| Formula | Symmetry | Case | Method | Remark | Result |
|---|---|---|---|---|---|
| As1 Ir1 Mg1 | Pnma, No. 62 | - | r²SCAN | - | energy above the ground-state hull 92 meV/atom; energy of cohesion 4.37 eV atom⁻¹; total DOS at the Fermi energy 0.32 per eV per atom; bare Sommerfeld coefficient 2.28 mJ/(mol K²); density 9.84 g cm⁻³; E_form (SOC) -0.458 eV atom⁻¹ |
| Ga3 Tb1 | Pm-3m, No. 221 | - | r²SCAN | - | energy above the ground-state hull 44 meV/atom; total DOS at the Fermi energy 0.42 per eV per atom; bare Sommerfeld coefficient 3.96 mJ/(mol K²); density 7.99 g cm⁻³ |
| amorphous Al60Si40 oxynitride with 8% N | - | - | r²SCAN+rVV10 | a learned potential made the glass | vibrational entropy at room temperature 1.60 k_B per atom; zero-point energy per atom 97.4 meV/atom |
| In1 Ti3 | Pm-3m, No. 221 | - | PBEsol+DMFT | - | γel 12.816 mJ/(mol K²) |
| Ba6IrPd2 | Pnnm | - | r²SCAN | - | energy above the ground-state hull 17 meV/atom; energy of cohesion 3.43 eV atom⁻¹; total DOS at the Fermi energy 0.64 per eV per atom; bare Sommerfeld coefficient 13.59 mJ/(mol K²); density 5.13 g cm⁻³; E_form (SOC) -0.354 eV atom⁻¹ |
| ZnNi5 | Cmmm | on the lattice of MgNi5 | PBEsol+DMFT | - | γel 75.30 mJ/(mol K²) |
| Ba3 Fe2 Sn7 | Cmmm, No. 65 | - | r²SCAN | - | energy above the ground-state hull 192 meV/atom; energy of cohesion 3.52 eV atom⁻¹; total DOS at the Fermi energy 0.55 per eV per atom; bare Sommerfeld coefficient 15.6 mJ/(mol K²); density 6.49 g cm⁻³; E_form (SOC) -0.332 eV atom⁻¹ |
| F6 Fe1 Ni1 Zn1 | P42nm, No. 102 | - | r²SCAN+U | - | lattice vibrational entropy at 50 K 12.6 J/(mol K); lattice vibrational entropy at 100 K 52.2 J/(mol K); lattice vibrational entropy at 200 K 141.3 J/(mol K); lattice vibrational entropy at 298 K 212.4 J/(mol K); lattice vibrational entropy at 600 K 356.4 J/(mol K); lattice vibrational entropy at 1000 K 468.0 J/(mol K) |
| B2 Fe1 Rh1 Ru4 Ti2 | P2/m, No. 10 | - | r²SCAN | - | energy above the ground-state hull 0.0 meV/atom; energy of cohesion 6.29 eV atom⁻¹; total DOS at the Fermi energy 0.38 per eV per atom; bare Sommerfeld coefficient 8.9 mJ/(mol K²); density 9.13 g cm⁻³ |
| Ca1 Mg1 Tl2 | Fm-3m, No. 225 | - | GGA-PBEsol | doubtful: the k-mesh, or the interpolation on it, may be too coarse | average linear CTE at room temperature 23.89 ppm/°C; thermodynamic Grüneisen parameter γth at room temperature 1.804; Cp at room temperature 100.96 J/(mol K); entropy at 298.15 K 186.64 J/(mol K) |
| Al1 Li4 O6 Tc1 | C2, No. 5 | - | r²SCAN | - | energy above the ground-state hull 31 meV/atom; energy of cohesion 5.07 eV atom⁻¹; total DOS at the Fermi energy 0.04 per eV per atom; bare Sommerfeld coefficient 1.1 mJ/(mol K²); density 4.00 g cm⁻³ |
| Ba7 O2 Sb3 | I4/mmm, No. 139 | - | r²SCAN+rVV10 | - | energy above the ground-state hull 17 meV/atom; energy of cohesion 4.28 eV atom⁻¹; total DOS at the Fermi energy 0.40 per eV per atom; bare Sommerfeld coefficient 11.3 mJ/(mol K²); density 5.55 g cm⁻³; E_form (SOC) -1.807 eV atom⁻¹ |
| Ca3 In3 Mg2 | Immm, No. 71 | - | r²SCAN | - | energy above the ground-state hull 71 meV/atom; energy of cohesion 2.50 eV atom⁻¹; total DOS at the Fermi energy 0.35 per eV per atom; bare Sommerfeld coefficient 6.72 mJ/(mol K²); density 4.03 g cm⁻³ |
| La1 Mg1 Pd1 Zn2 | Imm2, No. 44 | - | r²SCAN | - | energy above the ground-state hull 39 meV/atom; energy of cohesion 3.03 eV atom⁻¹; total DOS at the Fermi energy 0.60 per eV per atom; bare Sommerfeld coefficient 7.00 mJ/(mol K²); density 6.46 g cm⁻³ |
| LaCu2Ag | R-3m | - | r²SCAN | - | energy above the ground-state hull 77 meV/atom; energy of cohesion 3.78 eV atom⁻¹; total DOS at the Fermi energy 0.66 per eV per atom; bare Sommerfeld coefficient 6.20 mJ/(mol K²); density 7.67 g cm⁻³ |
| Al2 Co1 Y1 | Cmcm, No. 63 | - | PBEsol+DMFT | - | γel 9.156 mJ/(mol K²) |